With r²SCAN, we obtain for La$_3$Sc [I4/mmm] an unscreened Drude plasma frequency ħω_p of 3.78 eV, a lowest unscreened intraband plasma energy over electric-field directions of 3.55 eV, an energy of the lowest-lying plasmon of 10.24 eV, a −Re(ε)/Im(ε) at a wavelength of 633 nm of 0.70, a fraction of incident sunlight absorbed by an opaque specimen of 28 % and a daylight transmittance of a 10 nm film of 20 %.

Calculations on Ni2Rh7Ir2 [P-1] with r²SCAN yield an elastic constant C$_{24}$ of -19.0 GPa, an elastic constant C$_{25}$ of 13.0 GPa, an elastic constant C$_{26}$ of 32.6 GPa, an elastic constant C$_{34}$ of 29.3 GPa, an elastic constant C$_{35}$ of 9.9 GPa and an elastic constant C$_{36}$ of -23.5 GPa.

With r2SCAN with HSE06 band edges, we obtain for H at an interstitial site in 4H-ZnS (in the growth environment that most promotes this defect) a formation energy ΔE$_f$ with the Fermi level at the center of the bandgap of 2.08 eV.

With GGA-PBEsol, we obtain for ordered ZnS$_{0.8}$Te$_{0.2}$ [Imm2] a volume of 20.7 Å^3/atom.